First-principles data

1. orthorhombic ZrMoS$_4$ in Cmmm: r²SCAN unit cell volume 252.0 Å³, number of atoms in the cell 12, volume per atom 21.00 Å³
2. BeZnSeTe in R3m: PET-MAD-S 1.6 (machine-learned potential) unit cell volume (hexagonal axes, Z = 3) 271.7 Å³, volume per atom 22.64 Å³
3. trigonal Th$_3$BiTe$_2$ in P$\bar{3}$m1: r²SCAN+rVV10 conventional cell volume 174.2 Å³, number of formula units Z 1
4. monoclinic InBiO$_4$ in P2/c: r²SCAN+rVV10 unit cell volume (12 atoms) 155.5 Å³, volume per atom 12.96 Å³
5. tetragonal ZnLi$_2$GeTe$_4$ in I$\bar{4}$: HSE06+D3 unit cell volume (16 atoms) 445.0 Å³, volume per atom 27.81 Å³
6. tetragonal In$_5$AuBa in P4/mmm: MACE-MPA-0 (machine-learned potential) unit-cell volume 196.8 Å³, number of atoms in the cell 7
7. monoclinic Ti$_2$Hf$_4$C$_3$S$_3$ in C2/c: r²SCAN volume of the unit cell (48 atoms) 678.7 Å³
8. tetragonal Ga$_2$InP$_2$Sb in I$\bar{4}$m2: GGA-PBEsol volume of the unit cell (Z = 2) 294.3 Å³
9. NaNb2WO8 in P-1: r²SCAN+U unit cell volume 142.8 Å³, number of atoms in the cell 12, volume per atom 11.90 Å³
10. monoclinic C$_{10}$H$_6$Cl$_2$N$_2$O$_2$ in P2$_1$/c: r²SCAN+rVV10 unit cell volume 495.0 Å³, number of formula units Z 2
11. monoclinic UPb$_2$O$_5$ in C2/c: HSE06+D3 unit cell volume (Z = 4) 516.8 Å³
12. orthorhombic InBiBa$_4$O$_8$ in Cmmm: r²SCAN volume of the conventional unit cell (28 atoms) 483.6 Å³
13. Cs2SrRuO6 in Fm-3m: LDA unit cell volume (Z = 4) 629.9 Å³
14. wurtzite InN in P63mc: vdW-DF-cx unit cell volume 62.32 Å³, number of atoms in the cell 4, volume per atom 15.58 Å³
15. orthorhombic CaHP in Pnma: optB86b-vdW unit cell volume 207.2 Å³, number of atoms in the cell 12
16. orthorhombic WKO$_3$ in Cmcm: r²SCAN conventional cell volume (20 atoms) 272.0 Å³